DFT results

α-Al2O3, C-Zr pair (CAl–ZrAl) by r2SCAN meta-GGA (remark: C_Al–Zr_Al(-4) has rearranged away from the named sites; the host may rearrange around C_Al–Zr_Al(-4); the host may rearrange around C_Al(-3)) -> E_bind for (C_Al-Zr_Al) (q = -4) from C_Al (q = -3) + Zr_Al (q = -1) (energy released on pairing) 4.13 eV